Computed values

Formula & Space group & Case & Theory & Upper cut-off frequency enclosing 50% of the integrated spectral thermal conductivity κ(ω) for 100 nm grains [cm-1] & Upper cut-off frequency enclosing 90% of the integrated spectral thermal conductivity κ(ω) for 100 nm grains [cm-1] \\
\hline
sodium ferrite & Pna2₁ & temp. 300 K & r²SCAN+U & 84 & 197 \\